DFT results

[r2SCAN+U] La3Mn2Sb3O14 [R-3m]: energy above hull (E_hull) = 0.0 meV per atom, mass density = 6.29 g cm⁻³, spin-orbit-corrected formation energy per atom = -2.591 eV atom⁻¹
[PBEsol] AgNb3O8 [Cm], S substituting for O (site 7 of 8), 1 in 24: a = 13.21 Å, lattice parameter b = 3.848 Å, cell parameter along the c axis = 7.270 Å, average distance from the impurity site to the 3 nearest atoms = 2.446 Å, relative variation of the volume per atom = 3.223 %